First-principles data

r²SCAN predicts that BaLaCuRuO6 (P1) has an electron mass (at 10° from a) of 0.86 m_e, an electron mass (at 10° from b) of 2.8 m_e and an electron mass (normal to the ab plane) of 41 m_e. r²SCAN gives a dilute Ga solute in tetragonal WSi2 (I4/mmm) (remark: it replaces Si; with a chemical potential of -0.46 eV for the replaced atom) a heat of solution from its element of 0.02 eV. r²SCAN gives the (10-10) surface of hexagonal LiZnSb (P63mc) an adsorption energy of whole H2 in r2SCAN of -0.07 eV. r²SCAN predicts that Ag2Mg(SeO3)2 (C2/m, no. 12) has a field gradient Vzz (Se) of -32.9 ×10²¹ V/m² and a field gradient's asymmetry (Se) of 0.09. r²SCAN predicts that RhZr3S6 (R-3, no. 148) has an electrons per atom (filled shells, Rh 4d) of 8.0, a band centre from the Fermi level (filled shells, Rh 4d) of -2.78 eV, an electrons per atom (filled shells, Zr 4d) of 2.8, an electrons per atom (filled shells, S 3p) of 4.5 and a band centre from the Fermi level (filled shells, S 3p) of -4.16 eV. r²SCAN predicts that Sr3Hf2ZrAs6 (C2/m, no. 12) has a mean interband ε2 from 800 to 2500 nm of 9.8. PBEsol+D3(BJ) predicts that CsLi2BiBr6 (R-3) (+0.5% biaxial strain in the (10-10) plane) has a calculated band gap of 3.28 eV. r²SCAN predicts that Mn(BH4)2 (P-4n2, no. 118) has an elastic constant (C11) of 36.5 GPa, an elastic constant (C12) of 28.5 GPa, an elastic constant (C13) of 26.4 GPa, an elastic constant (C33) of 47.5 GPa, an elastic constant (C44) of 11.1 GPa and an elastic constant (C66) of 22.1 GPa. r²SCAN predicts that PbZrO4 (I41md, no. 109) (remark: signs depend on the cell's orientation) has a second-harmonic coefficient (d33) of -2.43 pm/V and a second-harmonic coefficient (d31) of -0.92 pm/V. r2SCAN+rVV10 gives C16H14INO (P21, no. 4) an energy above hull of 274 meV/atom, a cohesive energy of 5.00 eV/atom, a density of 1.71 g/cm³ and a formation energy with spin-orbit coupling of 0.009 eV/atom. r²SCAN gives NbGaSb (P4/nmm, no. 129) an energy of formation of -0.31 eV per atom. r2SCAN+rVV10 gives the TiAl-ended Ti3AlN(001) (antiperovskite type)–Pt(001) interface (remark: this method failed its lab check) a work of separation of 5.28 J/m², a work of adhesion (at most twice the metal's surface energy) of 5.00 J/m² and a contact angle of 0 degrees. r²SCAN gives Cr5B (Cmcm, no. 63) an energy of formation of 0.01 eV per atom. r2SCAN+U shifted to the HSE06 gap gives AcGeMoO6 (P312) a refractive index at 589 nm (across c) of 2.25 and a refractive index at 589 nm (along c) of 2.15. r2SCAN+rVV10 predicts that LiSb4Te7 (Cm) (no spin) has a calculated band gap of 0.00 eV. r²SCAN gives Ni5AlSi (P4/mmm) a bulk modulus of 196 GPa. r2SCAN+rVV10 with HSE06 band edges predicts that a Sn vacancy (VSn) in Cd2Sn2AsP3 (C2, no. 5) has a zero phonon line (electron capture at charge +2) of 0.70 eV and a relaxation energy (electron capture at charge +2) of 0.48 eV. HSE06 gives KO3 (I4/mcm) a sizes of the largest moments within atomic spheres (O) of 0.31 μB. r²SCAN gives LaMg3Zn (P21/m, no. 11) a density of 3.73 g/cm³. r²SCAN predicts that Be2Ge3O8 (P21/c, no. 14) has a density of 5.24 g/cm³, an energy above competing phases of 80 meV/atom and a cohesive energy of 5.33 eV/atom. r2SCAN + spin-orbit coupling predicts that n-type carriers in AuInSe2 (I-42m, no. 121) has a Seebeck coefficient at 300 K (doping 1e+18 per cm³) of -383 μV/K, a Seebeck coefficient at 300 K (doping 1e+19 per cm³) of -196 μV/K, a Seebeck coefficient at 300 K (doping 1e+20 per cm³) of -80 μV/K and a Seebeck coefficient at 300 K (doping 1e+21 per cm³) of -34 μV/K. HSE06 + spin-orbit coupling predicts that Y3Rh9Sn3Si2 (P-62m) has a undoped Seebeck coefficient with scattering by density of states (300 K) of -3 μV/K, a undoped Seebeck coefficient with scattering by density of states (600 K) of -4 μV/K and a undoped Seebeck coefficient with scattering by density of states (900 K) of -1 μV/K. r2SCAN+U predicts that RbTlUCl6 (P-31c, no. 163) has a sizes of spin moments (with spin-orbit coupling, U) of 1.78 μB and a net spin moment (with spin-orbit coupling) of 1.90 μB per formula unit. r²SCAN gives Pd5GaSe (P4/mmm, no. 123) a reflectance (450 nm) of 58 %, a reflectance (550 nm) of 60 %, a reflectance (633 nm) of 65 % and a reflectance (650 nm) of 67 %.